DFT results

Compound	Space group	System	Theory	Mean isomer shift against EuF3 [mm/s]
In9Ag2Eu3	Immm	Mössbauer signal from 151Eu nuclei	r2SCAN	-11.1